Simulation summary

When C2 N2 Te2 in P212121 is calculated with rev-vdW-DF2 (remark: doubtful), the hole mass (harmonic mean over directions) is 2.551 m_e.
When ordered PbZnS1.5Te0.5 in Amm2 is calculated with SG4 (remark: doubtful: the gap is so narrow that the bands may be inverted), the hole mass (harmonic mean over directions) is 0.485 m_e.
We ran r2SCAN+D3(BJ) on CH8N4O4Se in P-1 (remark: doubtful) and found that its hole mass (harmonic mean over directions) is 4.474 m_e.
We ran r²SCAN on Cs2AgRhF6 (cesium silver rhodium fluoride) in Fm-3m (remark: doubtful) and found that its hole mass (harmonic mean over directions) is 6.967 m_e.
We ran GGA-PBEsol on Ba2 O6 S1 Zn1 in R-3m (remark: doubtful) and found that its hole mass (harmonic mean over directions) is 2.204 m_e.
When a sheet of Mo2SSe2Te in Cm (2 layers) is calculated with r2SCAN+D3(BJ), the hole mass (harmonic mean over directions) is 3.401 m_e.
When KTlInF7 (potassium thallium indium fluoride) in Immm (Imm2 configuration, 100% heteroatomic pairs) is calculated with GGA-PBEsol (remark: doubtful), the hole mass (harmonic mean over directions) is 3.269 m_e.
When palmierite-type Sr3V2O8 (+1.5% strain along [1-100], no Poisson relaxation) is calculated with r²SCAN (remark: doubtful), the hole mass (harmonic mean over directions) is 2.158 m_e.
When CsRbSn2O3 in R-3m (+2.4% shear strain between [1-100] and [0001]) is calculated with r2SCAN-L, the hole mass (harmonic mean over directions) is 0.279 m_e, the energy relative to the unstrained cell is 0.813 meV/atom and the shear stress is 0.367 GPa.
We ran LAK on Be4FeSi in F-43m and found that its hole mass (harmonic mean over directions) is 1.593 m_e.
When Ba6 S3 Se1 Te2 in C2 is calculated with r²SCAN, the hole mass (harmonic mean over directions) is 0.584 m_e.
When Hg1 In1 P1 Se1 in R3m is calculated with r²SCAN (remark: doubtful: the gap is so narrow that the bands may be inverted), the hole mass (harmonic mean over directions) is 0.082 m_e.